Calculations on PbTl$_2$Po$_2$ [R-3m] with r2SCAN+rVV10 shifted to the HSE06 gap yield a n$_o$(589 nm) of 5.76 and an index of refraction for c-polarized light (589 nm) of 5.69.